Calculated properties

| Formula | Symmetry | Theory | Volume of the conventional unit cell [Å³] | Number of formula units Z | Volume per atom [Å³] |
|---|---|---|---|---|---|
| Sb4 Si3 | P6$_{3}$/m, #176 | PBEsol | 439.3 | 2 | 31.38 |